compound, space group, functional, remark, result
La-Rh-Sn compound LaRh4Sn6, "I-42m, No. 121", r2SCAN meta-GGA, -, unscreened free-electron (Drude) plasma energy 2.80 eV; smallest principal value of unscreened ħω_p 1.87 eV; energy of the lowest plasmon mode 14.62 eV; solar absorptance of an opaque sample 51 %; T_lum (film thickness 10 nm) 18 %; width of the hyperbolic frequency range 0.00 eV
palladium silicide (Pd3Si), "Pnma, No. 62", r2SCAN meta-GGA, -, calculated bandgap 0.00 eV
YCrGeO5, "Pbam, No. 55", r²SCAN+U and HSE06, -, high-frequency dielectric constant 4.04; ionic dielectric constant 8.00; refractive index (RI) 2.01; optical anisotropy Δn 0.083; sub-gap reflectivity R 0.113; α_e 10.6 Å³ per formula unit
yttrium copper silicide (Y3Cu4Si2), "C2/m, No. 12", r2SCAN meta-GGA, -, Bader partial charge averaged over Y sites 1.73 e; Bader partial charge averaged over Cu sites -0.75 e; Bader partial charge averaged over Si sites -1.11 e
α-CuNb2O6, -, r2SCAN meta-GGA, without LO-TO splitting, ω_max(Γ) 866 cm-1
lutetium bismuth oxide (LuBiO4), "C2/c, No. 15", HSE06 hybrid DFT, -, calculated bandgap 2.03 eV
yttrium neptunium oxide (YNp2O6), "P-3m1, No. 164", r2SCAN meta-GGA, -, net magnetization 0.56 μB per atom
C15H12AuNO2, "P-1, No. 2", r²SCAN+rVV10, -, calculated bandgap 2.57 eV